Simulation summary

r2SCAN meta-GGA run on Au2Ca2O3 (Pmma) finished: total spin moment = 0.00 μB/formula unit
r2SCAN meta-GGA run on Fe2Mn (Fd-3m) finished: total spin moment = 4.76 μB/formula unit
r2SCAN meta-GGA run on Ga2Pt3La (P6/mmm) finished: total spin moment = 0.00 μB/formula unit
r²SCAN+rVV10 run on Cr3TeSe2 (Cmcm) finished: total spin moment = 12.0 μB/formula unit
r2SCAN meta-GGA run on CuEuSF (P4/nmm) finished: total spin moment = 7.00 μB/formula unit
r2SCAN meta-GGA run on GaPtZr (P-62c) finished: total spin moment = 0.00 μB/formula unit
r²SCAN+U run on Mn3Co2O8 (P4332) finished: total spin moment = 3.00 μB/formula unit
r²SCANh run on lithium magnesium nitride (Pnma) finished: total spin moment = 0.00 μB/formula unit
r²SCAN+rVV10 run on In3CuSe5 (P1) finished: total spin moment = 0.00 μB/formula unit
r2SCAN meta-GGA run on Co2Ti13 (P-1) finished: total spin moment = 0.00 μB/formula unit
r2SCAN meta-GGA run on Ag3B2 (P4/mbm) finished: total spin moment = 0.00 μB/formula unit
r²SCAN+U+rVV10 run on VLiRb2Cl6 (C2/m) finished: total spin moment = 0.00 μB/formula unit
PBEsol+SOC run on MnFeZnAl (Pmmm) (remark: another spin order may be lower) finished: total spin moment = 4.73 μB/formula unit
HSEsol run on Sr7HgSc16Se32 (P1) finished: total spin moment = 0.00 μB/formula unit
r2SCAN meta-GGA run on BiSrLi (P63/mmc) finished: total spin moment = 0.00 μB/formula unit
r²SCAN+rVV10 run on Pt2NiNa2Si3 (P3m1) finished: total spin moment = 0.00 μB/formula unit